Computed values

According to BLYP, orthorhombic WAu3 in Pmmn has a unit-cell volume (8 atoms) of 146.0 Å³. At the PBEsol level, tetragonal Zr3Fe in I-42m shows a volume of the conventional unit cell of 600.0 Å³ and a number of formula units Z of 8. According to HSE06, cubic Sc4P3Se in Pm-3m has a conventional cell volume of 151.4 Å³ and a number of atoms in the cell of 8. According to PBEsol, orthorhombic Y4AuAl3 in Pmm2 has a cell volume V (8 atoms) of 189.3 Å³ and a volume per atom of 23.67 Å³. According to PBEsol, orthorhombic Mg2Ir2LiZn3 in C222 has a unit cell volume of 226.9 Å³ and a number of formula units Z of 2. At the PBE level, rhombohedral Nd2Fe4Co13 in R3m shows a unit-cell volume (hexagonal axes) of 751.3 Å³ and a number of atoms in the cell of 57. According to PBEsol, tetragonal TaRhRu2 in P4/mmm has a unit cell volume of 57.10 Å³, a number of formula units Z of 1 and a volume per atom of 14.28 Å³. According to r²SCAN, trigonal Bi2Ge2Te5 in P-3m1 has a volume of the unit cell of 301.4 Å³, a number of atoms in the cell of 9 and a volume per atom of 33.49 Å³.